NaAg5Po2F2 in I4/mmm / LDA (remark: doubtful: the cell and its end members may not have kept one structure) / Na₃PoF–Ag₃PoF mixing energy (Pm3̄m endmembers as reference): -36.93 meV per atom